Computed values

According to r2SCAN, MgZr7 (Fm-3m) has an orbital-resolved DOS at EF for Zr 4d (eV⁻¹ per Zr atom) of 1.46.
According to r2SCAN, La5Pt2Au2 (Cmce) has an orbital-resolved DOS at EF for La 5d (eV⁻¹ per La atom) of 1.16, an orbital-resolved DOS at EF for La 4f (eV⁻¹ per La atom) of 0.13, an orbital-resolved DOS at EF for Pt 5d (eV⁻¹ per Pt atom) of 0.12 and an orbital-resolved DOS at EF for Au 5d (eV⁻¹ per Au atom) of 0.070.
At the r2SCAN level, LaCo2SnSb (P4/nmm) shows an orbital-resolved DOS at EF for La 5d (eV⁻¹ per La atom) of 0.58, an orbital-resolved DOS at EF for La 4f (eV⁻¹ per La atom) of 0.099, an orbital-resolved DOS at EF for Co 3d (eV⁻¹ per Co atom) of 1.09, an orbital-resolved DOS at EF for Sn 5s (eV⁻¹ per Sn atom) of 0.029, an orbital-resolved DOS at EF for Sn 5p (eV⁻¹ per Sn atom) of 0.34 and an orbital-resolved DOS at EF for Sb 5s (eV⁻¹ per Sb atom) of 0.028.
At the r2SCAN level, Cr12BP3 (P1) shows an orbital-resolved DOS at EF for Cr 3d (eV⁻¹ per Cr atom) of 0.45, an orbital-resolved DOS at EF for B 2p (eV⁻¹ per B atom) of 0.078 and an orbital-resolved DOS at EF for P 3p (eV⁻¹ per P atom) of 0.074.
According to r2SCAN, Ti3MoZn2 (P4/mmm) has an orbital-resolved DOS at EF for Ti 3d (eV⁻¹ per Ti atom) of 1.05, an orbital-resolved DOS at EF for Mo 4d (eV⁻¹ per Mo atom) of 0.68 and an orbital-resolved DOS at EF for Zn 3d (eV⁻¹ per Zn atom) of 0.017.
According to r2SCAN, CaLaAgSi3 (Fmmm) has an orbital-resolved DOS at EF for Ca 3d (eV⁻¹ per Ca atom) of 0.51, an orbital-resolved DOS at EF for La 5d (eV⁻¹ per La atom) of 0.90, an orbital-resolved DOS at EF for La 4f (eV⁻¹ per La atom) of 0.080, an orbital-resolved DOS at EF for Ag 4d (eV⁻¹ per Ag atom) of 0.045 and an orbital-resolved DOS at EF for Si 3p (eV⁻¹ per Si atom) of 0.19.
According to r2SCAN, Mg8Pd2Bi (C2/m) has an orbital-resolved DOS at EF for Pd 4d (eV⁻¹ per Pd atom) of 0.099, an orbital-resolved DOS at EF for Bi 6s (eV⁻¹ per Bi atom) of 0.017 and an orbital-resolved DOS at EF for Bi 6p (eV⁻¹ per Bi atom) of 0.35.
According to r2SCAN, Er2Co3Si5 (C2/c) has an orbital-resolved DOS at EF for Er 5d (eV⁻¹ per Er atom) of 0.36, an orbital-resolved DOS at EF for Co 3d (eV⁻¹ per Co atom) of 0.62 and an orbital-resolved DOS at EF for Si 3p (eV⁻¹ per Si atom) of 0.17.